Simulation summary

We ran r2SCAN on the (010) surface of perovskite CaTcO₃ and found that its surface energy is 1.47 J/m2.

We ran PET-OMat-S (machine-learned potential) on the (110) surface of tetragonal WIr₅Al₄ (space group P4/mmm) (film 6.2 angstroms in thickness) and found that its surface energy is 2.24 J/m2.

When the (201) surface of Ta2NbB2 (space group P4/mbm) is calculated with r2SCAN, the surface energy is 3.10 J/m2.

We ran r2SCAN on the (011̄8) surface of rhombohedral Ru₃OsSi₄ (space group R3̄m) and found that its surface energy is 1.75 J/m2.

When the (112) surface of monoclinic Ca₂YC₆ (space group C2/m) is calculated with r2SCAN, the surface energy is 0.58 J/m2.

When the (100) surface of tetragonal SrPtGa₃ (space group I4mm) (film 10.9 angstroms in thickness) is calculated with PET-OMat-S (machine-learned potential), the surface energy is 0.74 J/m2.

We ran r2SCAN on the (100) surface of cubic LaCu₁₃ (space group Fm3̄c) (terminated by half a layer of La over 2 Cu) and found that its surface energy is 1.53 J/m2.

We ran r2SCAN+U on the (01-12) surface of ZnCrF6 (space group R-3) (ending in F over 2 F) and found that its surface energy is 0.29 J/m2.

We ran r2SCAN on the (100) surface of tetragonal LuAg₁₆In₇B₈S₃₂ (space group I4̄) (remark: perhaps lowered by a distortion) and found that its surface energy is 0.68 J/m2.

When the (001) surface of orthorhombic Cs₂Li₂CuGaS₄ (space group Ibam) is calculated with r2SCAN, the surface energy is 0.30 J/m2.

We ran r2SCAN+rVV10 on the (001) surface of monoclinic vanadium pentoxide (space group C2/m) and found that its surface energy is 0.26 J/m2.

We ran r2SCAN+rVV10 on the (010) surface of Ga2GeI8 (space group C2/m) and found that its surface energy is 0.10 J/m2.

We ran r2SCAN on the (011) surface of Cs2IrOCl5 (space group Cmcm) and found that its surface energy is 0.11 J/m2.

When the (112̄0) surface of hexagonal SrPdSb (space group P6̄m2) (film 6.8 angstroms in thickness) is calculated with HISS+SOC (remark: doubtful: it includes the strain energy of another functional's geometry), the surface energy is 0.93 J/m2.

When the (102) surface of BaAu (space group Pnma) is calculated with r2SCAN, the surface energy is 0.46 J/m2.

When the (112) surface of tetragonal BiIn₃S₂ (space group I4/mmm) is calculated with RPBE (remark: perhaps lowered by a distortion), the surface energy is 0.02 J/m2.

When the (100) surface of orthorhombic Ba₂TaO₃N (space group Cmcm) (terminated by BaO over TaON) is calculated with r2SCAN, the surface energy is 0.45 J/m2.

We ran r2SCAN+rVV10 on the (120) surface of tetragonal ordered ZnSe₀.₂S₀.₈ (space group I4̄) and found that its surface energy is 0.66 J/m2.

We ran r2SCAN on the (11̄0) surface of triclinic BaCl₂F₇ (space group P1) and found that its surface energy is 0.17 J/m2.

When the (001) surface of monoclinic Rh₈ZnSi₃ (space group Pm) is calculated with r2SCAN, the surface energy is 2.16 J/m2.

We ran r2SCAN on the (221̄) surface of monoclinic Ba₂₄FeSn₇O₄₀ (space group C2) and found that its surface energy is 0.62 J/m2.

We ran r2SCAN on the (10-2) surface of Ba2Si(BF4)2F6 (space group P1) and found that its surface energy is 0.35 J/m2.

When the (0001) surface of alpha-mercury is calculated with r2SCAN+rVV10, the surface energy is 0.63 J/m2.

We ran r2SCAN on the (101̄2) surface of hexagonal BaZnSi (space group P6₃/mmc) (terminated by ZnSi over 2 Ba) and found that its surface energy is 0.72 J/m2.

When the (110) surface of monoclinic BaLa₈Ir₄ (space group C2/m) (film 4.1 angstroms in thickness) is calculated with HSE06 (remark: doubtful: it includes the strain energy of another functional's geometry), the surface energy is 0.84 J/m2.

When the (101) surface of orthorhombic Nd₂Rh₄Sn₃ (space group Cmce) is calculated with r2SCAN, the surface energy is 1.13 J/m2.

We ran r2SCAN on the (10-14) surface of B14O (space group R3m) (remark: may be polar) and found that its surface energy is 1.79 J/m2.

We ran r2SCAN on the (310) surface of Ti2P (space group Pnnm) and found that its surface energy is 2.28 J/m2.

We ran r2SCAN+rVV10 on the (001) surface of monoclinic Li₃CoTa₂O₈ (space group C2/m) (NM calculation) and found that its surface energy is 0.60 J/m2.

We ran r2SCAN+rVV10 on the (110) surface of orthorhombic Hg₃TeS₂ (space group Imm2) (remark: perhaps lowered by a distortion) and found that its surface energy is 0.32 J/m2.

We ran r2SCAN on the (110) surface of Ca2HfO4 (space group Pbam) and found that its surface energy is 1.29 J/m2.

We ran PBEsol on the (110) surface of cubic calcium hexafluorozirconate (film 12.0 angstroms in thickness) and found that its surface energy is 0.52 J/m2.